Computed values

Formula	Space group	Case	Theory	Remark	Result
orthorhombic BaSrMgP2	Cmc2_1	-	r2SCAN+rVV10 and r2SCAN	-	elastic constant (C44) 26.8 GPa; elastic constant (C55) 36.4 GPa; elastic constant (C66) 37.9 GPa
orthorhombic PbC4N6	Pnma	-	r2SCAN shifted to the HSE06 gap+SOC	-	onset of direct absorption at 1 per μm 4.21 eV; calculated onset above band gap 0.00 eV; onset of direct absorption at 10 per μm 4.43 eV; direct absorption at 589 nm 0.00 per μm; efficiency of an ideal solar cell 0.5 μm thick by direct absorption 0.0 %
orthorhombic Ta3W	Cmcm	-	r2SCAN	-	unscreened plasma energy of free electrons 6.90 eV; least unscreened plasma energy over polarisations 6.19 eV; lowest plasmon 23.30 eV; plasmonic quality −ε1/ε2 at 633 nm 0.04; sunlight absorbed by an opaque piece 35 %; daylight through a 10 nm film 30 %
orthorhombic SrYCuSe2S	Cmcm	-	r2SCAN+SOC	-	undoped conductivity over relaxation time (a, 900 K) 0.0024 ×10¹⁸ per Ω m s; undoped conductivity over relaxation time (b, 900 K) 0.0012 ×10¹⁸ per Ω m s; undoped conductivity over relaxation time (c, 900 K) 0.00088 ×10¹⁸ per Ω m s
orthorhombic ZnSeO3	Pnma	S replacing O, 8d site (0.19, 0.08, 0.37), growth conditions most favorable to the defect	r2SCAN with HSE06 band edges	further charges may be stable	formation energy with Fermi level at valence band top (charge +1) 3.15 eV; formation energy with Fermi level at valence band top (charge 0) 4.09 eV; formation energy with Fermi level at valence band top (charge -1) 8.10 eV
orthorhombic LaIr2Al3	Cmcm	-	r2SCAN	-	resistivity times mean free path along worst axis 21.3 ×10⁻¹⁶ Ω m²
triclinic RbNbO3	-	at a temperature of 300 K	r2SCAN	-	frequency below which heat is carried in 100 nm grains (50%) 92 cm-1; frequency below which heat is carried in 100 nm grains (90%) 581 cm-1
tetragonal Ca4ZnAl	P4/mmm	(110) surface plane, 5.2 Å thin film	r2SCAN	-	work function 2.80 eV
orthorhombic Ta4Nb3Au	Pmmm	-	r2SCAN	-	elastic constant (C44) 63.1 GPa; elastic constant (C55) 65.5 GPa; elastic constant (C66) 64.9 GPa
cubic Ru3Sn7	Im-3m	Cd replacing Ru, sublattice concentration 1/12	PBEsol	doubtful	substitution energy 0.94 eV
monoclinic Cs3SmU2S6	C2/m	-	r2SCAN+rVV10	-	formation energy -1.89 eV per atom
MoSeS	P-3m1	-	r2SCAN+rVV10	-	density 5.87 g/cm³; energy above competing phases 16 meV/atom; cohesive energy 4.78 eV/atom
amorphous In62Sn38 oxide	-	-	r2SCAN with HSE06's shift	a learned potential made the glass	refractive index at 633 nm 2.124
orthorhombic SrCaAgGa	Amm2	-	r2SCAN	-	plasma frequency 3.87 eV; rms Fermi velocity 4.28 ×10⁵ m/s; resistivity times mean free path 16.4 ×10⁻¹⁶ Ω m²; lowest plasma frequency 2.74 eV; highest plasma frequency 4.72 eV; resistivity times mean free path along best axis 11.2 ×10⁻¹⁶ Ω m²
tetragonal EuNiGa6	P4/mmm	-	LDA (VWN)	doubtful	spin polarisation near the Fermi level 27.22 %
antifluorite K2S	-	uniaxially strained by +3% along [111]	GW (G₀W₀@LDA)	-	calculated smallest direct gap 4.235 eV